First-principles data

Crystal & Space group & Case & Theory & Remark & E$_{vac}$ − E$_{VBM}$ [eV] & expt. \\
\hline
(10$\bar{1}$4) ordered CaSe$_{0.5}$S$_{0.5}$ surface & R$\bar{3}$m & terminated by Ca$_{2}$SeS over Ca$_{2}$SeS, from the bulk band edges & HSE & - & 5.21 & - \\
yttrium magnesium vanadium oxide (Y$_{2}$MgVO$_{6}$) & P2$_{1}$/c & (1 1 1) facet, terminated by 3 O over O, from the bulk band edges & HSE & - & 6.42 & - \\
K6Co2O7 & P21/c & (10-2) surface, ending in O over K, from the bulk band edges & HSE & - & 4.66 & - \\
Ba2MgMoO6 & Fm-3m & (111) surface, ending in half a plane of Mg over BaO3, from the bulk band edges & r²SCAN & - & 4.21 & - \\
(1 0 0) orthorhombic perovskite potassium metaniobate surface & - & - & r²SCAN & - & 4.88 & - \\
(10$\bar{1}$0) 2H-indium monoarsenide surface & - & - & r²SCAN+rVV10 & - & 5.09 & InAs (F-43m): surface ionisation energy 5.3 eV (photoemission threshold) \\
calcium zirconium sulfide (Ca$_{2}$ZrS$_{4}$) & Pbam & (0 1 0) facet, terminated by Ca over S, from the bulk band edges & HSE & - & 5.99 & - \\
barium tin oxide (BaSn$_{3}$O$_{4}$) & P$\bar{6}$2c & (11$\bar{2}$0) facet, terminated by BaO over Sn, from the bulk band edges & HSE & - & 4.26 & - \\
WSTe & - & neutral point defect V$_{\mathrm{Te}}$ in a sheet, 48-site supercell & r²SCAN+rVV10 & doubtful & 5.90 & - \\
SrInTaO5 & C2/c & (110) surface, ending in O over SrIn, O and O, from the bulk band edges & HSE & - & 6.75 & - \\
strontium aluminum niobium oxide (Sr$_{4}$AlNbO$_{8}$) & P2$_{1}$/c & (0 0 1) facet, terminated by Sr over O, from the bulk band edges & r²SCAN & - & 3.51 & - \\
cesium rubidium copper antimonide (Cs$_{3}$Rb$_{2}$CuSb$_{2}$) & R$\bar{3}$m & (11$\bar{2}$0) facet, slab thickness = 12.5 Å & WC & - & 2.21 & - \\
mercury cadmium sulfide (HgCd$_{2}$S$_{3}$) & Cc & (0 1 0) facet & r²SCAN & - & 6.15 & - \\
PoHgSe2 & C2/m & sheet, 2 layers & MGGAC & - & 5.35 & - \\
(1 0 0) CaBiS$_{2}$Br surface & C2/m & slab thickness = 13.2 Å & rSCAN & - & 5.85 & - \\
Mg6Ge2Si & Immm & (013) surface, ending in 3 Mg over Ge2Si, from the bulk band edges & HSE & - & 3.33 & - \\
platinum tin sulfide (Pt$_{4}$SnS$_{6}$) & R$\bar{3}$m & (0001) facet & r²SCAN+rVV10 & - & 4.87 & - \\
ScGaTi2TaSbO12 & Cm & (010) surface & r²SCAN & - & 7.98 & - \\
Ba3NbP3O & Pnma & (011) surface, ending in BaP over BaP and NbO, from the bulk band edges & HSE & - & 3.71 & - \\
(0 0 1) ordered ZnSiSb$_{0.5}$As$_{1.5}$ surface & C2 & - & r²SCAN & - & 4.83 & - \\
SnGe2 & I-4m2 & (100) surface, 6.3 Å film, hydrogen-capped & HSE & - & 4.82 & - \\
Zn3Se2Te & Cc & (010) surface, 12.3 Å film & DFT-LDA & - & 5.53 & - \\
strontium manganese antimonide (SrMn$_{2}$Sb$_{2}$) & P$\bar{3}$m1 & (20$\bar{2}$1) facet, terminated by half a layer of Sr over Mn, from the bulk band edges & r²SCAN+rVV10 & - & 3.28 & - \\
K2PO3F & Pnma & (101) surface, ending in 2 O over K, from the bulk band edges & HSE & - & 6.71 & - \\
cobalt gold sulfide (CoAuS$_{2}$) & R$\bar{3}$m & (01$\bar{1}$5) facet, terminated by half a layer of Au over S, from the bulk band edges & HSE & - & 5.71 & - \\
(1 0 1) strontium magnesium tungstate surface & I4/m & terminated by half a layer of Mg over O, from the bulk band edges & r²SCAN & - & 4.60 & - \\
(1 3 1) gallium antimonate surface & Cmmm & terminated by O over O and GaSb, from the bulk band edges & r²SCAN & - & 7.29 & - \\
(0 1 0) scandium orthoniobate surface & C2/c & slab thickness = 15.7 Å & r²SCAN+D3(BJ)-ATM & doubtful: the cells may differ in a second way, such as a distortion that only some of them made, so their differences needn't come from the stated change & 7.21 & - \\
MgSnP2 & I-42d & (101) surface, ending in half a plane of P over Mg, P and Sn, from the bulk band edges & HSE & - & 5.19 & - \\
(1 3 0) SrCuScTe$_{2}$S surface & Cmcm & terminated by Cu over SrS, from the bulk band edges & HSE & - & 4.61 & - \\
(11$\bar{2}$0) Al$_{4}$N$_{2}$PAs surface & P3m1 & slab thickness = 8.8 Å & HLE17 & - & 6.02 & - \\
lithium barium tantalum nitride (Li$_{3}$Ba$_{2}$TaN$_{4}$) & C2/c & (0 0 1) facet, terminated by Li over BaN, from the bulk band edges & HSE & - & 3.39 & - \\